DFT results

formula; symmetry; case; method; near-Fermi-level density of states (DOS, window half-width ≈ 0.2 eV) [states/eV per atom]
tetragonal La3Zn2; I4/mmm, No. 139; (101) slab, t_film = 11.0 Å; DFT-LDA; 1.177
hexagonal Lu3NiGa2Al3; P-62m, No. 189; -; GGA-PBEsol; 0.272
B11 TiAg; -; under uniaxial strain of +1.6% in the [110] direction; DFT-LDA; 0.493
NbMo4; C2/m; -; optB88-vdW; 0.542